Within r2SCAN, BaPd2As2 (P4/mmm) is found to have a root mean square Fermi speed of 0.79 ×10⁶ m/s, a coupling weighted logarithmic mean phonon energy of 9.5 meV, a coupling weighted root mean square phonon energy of 13 meV, a lambda times mean square phonon energy of 70 meV², a phonon energy below which half of lambda lies of 8.7 meV and a highest phonon energy of 29 meV.

Within r²SCAN+U, CeYAl2O6 (Imm2) is found to have a net moment of 0.10 μB per atom.

Within r2SCAN, tetragonal La5Pt2Sn (I4/mcm) is found to have a nearest neighbours (La–Pt) of 3.06 Å and a nearest neighbours (La–Sn) of 3.49 Å.

Within r2SCAN, the neutral nitrogen interstitial in orthorhombic Ir5RhAl6 (Cmmm) (supercell of 36 atoms) is found to have a largest shift of a host atom of 0.241 Å.

Within r2SCAN, orthorhombic Zr4Co3Ni (Pmm2) is found to have a resistivity times mean free path along worst axis of 20.4 ×10⁻¹⁶ Ω m² and a spin polarisation of current of 0.0 %.

tetragonal BaPd4Zn8 (I4/mmm) was studied in r2SCAN, where its mean Bader basin volume (Ba) equals 23.4 Å³, its mean Bader basin volume (Pd) equals 18.8 Å³ and its mean Bader basin volume (Zn) equals 14.8 Å³.

Within PBEsol, trigonal CoAuAgSn2 (P3m1) (remark: without LO-TO splitting) is found to have a top optical phonon of 203 cm⁻¹.

Within r2SCAN, orthorhombic KBi3O4I2 (Amm2) is found to have an energy of formation of -1.32 eV per atom.

Within r²SCAN with HSE06 band edges, Co3In on amorphous HfO2 (remark: a learned potential made the glass; doubtful) is found to have a hole barrier of 3.841 eV.

simple cubic tin was studied in r2SCAN, where its unscreened plasma energy of free electrons equals 10.31 eV, its lowest plasmon equals 13.71 eV, its plasmonic quality −ε1/ε2 at 633 nm equals 4.7, its sunlight absorbed by an opaque piece equals 7 %, its daylight through a 10 nm film equals 20 % and its mean interband ε2 from 800 to 2500 nm equals 47.

Within r²SCAN, against HSE06's band edges, a vanadium dopant on a molybdenum site in monoclinic YMoN3 (C2/c) is found to have a defect's donor level, below the conduction-band bottom of 1.86 eV, a defect's acceptor level, above the valence-band top of 1.12 eV and a defect's deepest level, from the nearer band edge of 1.12 eV.

triclinic C15H13BrN2 (P-1) was studied in r²SCAN+rVV10, where its energy above hull equals 206 meV/atom, its cohesive energy equals 5.09 eV/atom and its density equals 1.66 g/cm³.

Within vdW-DF-C09, rutile germanium dioxide (P42/mnm) (sheared by +1.5% between the [001] and [110] axes) (remark: without LO-TO splitting) is found to have a top optical phonon of 808 cm⁻¹. In experiments on unstrained GeO2 (rutile, P42/mnm), the highest zone-centre phonon is 870 cm⁻¹ (single crystal, B2g, Raman).

Within r²SCAN with HSE06 band edges, ZnTe (001) covered by MoAl5 (remark: this method failed its lab check) is found to have an electron barrier of 0.89 eV and a hole barrier of 1.07 eV.

monoclinic Y2Co2Cu (C2/c) was studied in r2SCAN, where its plasma frequency equals 2.53 eV, its rms Fermi velocity equals 2.97 ×10⁵ m/s, its resistivity times mean free path equals 24.3 ×10⁻¹⁶ Ω m², its lowest plasma frequency equals 2.01 eV, its highest plasma frequency equals 2.78 eV and its resistivity times mean free path along best axis equals 20.3 ×10⁻¹⁶ Ω m².

monoclinic BaGaSn2 (P21/m) was studied in r2SCAN, where its states at Fermi level with spin-orbit coupling equals 0.25 per eV per atom.